Formula  Symmetry  Functional  Result
CsGeB₃O₇  Pna2₁  DFT (r2SCAN)  magnitude of CQ(Ge) 28.2 MHz; highest pure quadrupole resonance frequency of germanium 4.48 MHz
Sr₂AcAlO₅  I4/mcm  DFT (r2SCAN)  magnitude of CQ(Al) 2.68 MHz; highest pure quadrupole resonance frequency of aluminum 0.805 MHz; actinium electric field gradient (Vzz) -3.56 ×10²¹ V/m²; quadrupole asymmetry parameter for actinium 0.00
CsLiHgF₄  P2₁/m  DFT (r2SCAN)  magnitude of CQ(Li) 0.066 MHz; highest pure quadrupole resonance frequency of lithium 0.033 MHz
lutetium oxychloride (LuOCl)  R3̄m  r2SCAN+rVV10  magnitude of CQ(O) 1.01 MHz; highest pure quadrupole resonance frequency of oxygen 0.303 MHz; chlorine electric field gradient (Vzz) 0.69 ×10²¹ V/m²; quadrupole asymmetry parameter for chlorine 0.00; magnitude of CQ(Cl) 1.36 MHz; highest pure quadrupole resonance frequency of chlorine 0.679 MHz
TaPdGa  I4mm  DFT (r2SCAN)  magnitude of CQ(Pd) 10.5 MHz; highest pure quadrupole resonance frequency of palladium 3.14 MHz; gallium electric field gradient (Vzz) -3.88 ×10²¹ V/m²; quadrupole asymmetry parameter for gallium 0.00; magnitude of CQ(Ga) 16.0 MHz; highest pure quadrupole resonance frequency of gallium 8.02 MHz
K₂SrSnTe₄  I4̄2m  r2SCAN+rVV10  magnitude of CQ(Sr) 35.0 MHz; highest pure quadrupole resonance frequency of strontium 5.84 MHz; tin electric field gradient (Vzz) -0.20 ×10²¹ V/m²; quadrupole asymmetry parameter for tin 0.00; tellurium electric field gradient (Vzz) 53.9 ×10²¹ V/m²; quadrupole asymmetry parameter for tellurium 0.16
CaCu2Si  Cmcm  DFT (r2SCAN)  magnitude of CQ(Cu) 16.0 MHz; highest pure quadrupole resonance frequency of copper 8.36 MHz; silicon electric field gradient (Vzz) 1.33 ×10²¹ V/m²; quadrupole asymmetry parameter for silicon 0.06
Nb₂Ru₅GaSi₂  P4/mbm  DFT (r2SCAN)  magnitude of CQ(Ga) 11.8 MHz; highest pure quadrupole resonance frequency of gallium 5.89 MHz; silicon electric field gradient (Vzz) 0.78 ×10²¹ V/m²; quadrupole asymmetry parameter for silicon 0.58
BaIn₄Sn₂  P4₂/mnm  DFT (r2SCAN)  magnitude of CQ(In) 54.9 MHz; highest pure quadrupole resonance frequency of indium 9.15 MHz; tin electric field gradient (Vzz) -13.7 ×10²¹ V/m²; quadrupole asymmetry parameter for tin 0.02
Sc₄Ru₂CuZn  R3̄m  DFT (r2SCAN)  magnitude of CQ(Cu) 0.598 MHz; highest pure quadrupole resonance frequency of copper 0.299 MHz; zinc electric field gradient (Vzz) -0.17 ×10²¹ V/m²; quadrupole asymmetry parameter for zinc 0.00; magnitude of CQ(Zn) 0.495 MHz; highest pure quadrupole resonance frequency of zinc 0.148 MHz
C2H14F4O5SZr  P-1  r2SCAN+rVV10  magnitude of CQ(S) 36.8 MHz; highest pure quadrupole resonance frequency of sulfur 19.3 MHz
KNaPb₂Br₆  R3  r2SCAN+rVV10  magnitude of CQ(Na) 0.279 MHz; highest pure quadrupole resonance frequency of sodium 0.139 MHz
Ba₂ScP₂  Ibam  r2SCAN+rVV10  magnitude of CQ(Sc) 18.3 MHz; highest pure quadrupole resonance frequency of scandium 3.87 MHz; phosphorus electric field gradient (Vzz) 2.35 ×10²¹ V/m²; quadrupole asymmetry parameter for phosphorus 0.68
Ca₅Bi₂As  Pnma  r2SCAN+rVV10  magnitude of CQ(As) 40.2 MHz; highest pure quadrupole resonance frequency of arsenic 20.1 MHz
Cs9InO4  I4/mcm  r2SCAN+rVV10  magnitude of CQ(O) 3.64 MHz; highest pure quadrupole resonance frequency of oxygen 1.09 MHz
Pt2TaGa  P63/mmc  DFT (r2SCAN)  magnitude of CQ(Ga) 50.1 MHz; highest pure quadrupole resonance frequency of gallium 25.1 MHz
KNa₂GaI₄  P2/m  r2SCAN+rVV10  magnitude of CQ(Ga) 1.25 MHz; highest pure quadrupole resonance frequency of gallium 0.654 MHz
C₅H₁₄AsNO₄  P2₁  r2SCAN+rVV10  magnitude of CQ(N) 1.38 MHz; highest pure quadrupole resonance frequency of nitrogen 1.35 MHz
Ca₂Pd₃Ga₂  C2/m  DFT (r2SCAN)  magnitude of CQ(Ga) 23.1 MHz; highest pure quadrupole resonance frequency of gallium 11.7 MHz
CaAlC  R3̄m  r2SCAN+rVV10  magnitude of CQ(Al) 2.93 MHz; highest pure quadrupole resonance frequency of aluminum 0.880 MHz; carbon electric field gradient (Vzz) 0.16 ×10²¹ V/m²; quadrupole asymmetry parameter for carbon 0.00
CsLaPdO₃  C2/m  DFT (r2SCAN)  magnitude of CQ(La) 30.8 MHz; highest pure quadrupole resonance frequency of lanthanum 6.34 MHz
CsRb₂FeCl₅  I4/mcm  r2SCAN+U+rVV10  magnitude of CQ(Rb) 12.9 MHz; highest pure quadrupole resonance frequency of rubidium 6.44 MHz; iron electric field gradient (Vzz) 18.1 ×10²¹ V/m²; quadrupole asymmetry parameter for iron 0.00
Hf₄AlAsN₂  P6̄m2  DFT (r2SCAN)  magnitude of CQ(As) 16.6 MHz; highest pure quadrupole resonance frequency of arsenic 8.31 MHz; nitrogen electric field gradient (Vzz) -0.33 ×10²¹ V/m²; quadrupole asymmetry parameter for nitrogen 0.00; magnitude of CQ(N) 0.166 MHz; highest pure quadrupole resonance frequency of nitrogen 0.124 MHz
zinc oxide (ZnO)  I4/m  DFT (r2SCAN)  magnitude of CQ(O) 1.50 MHz; highest pure quadrupole resonance frequency of oxygen 0.420 MHz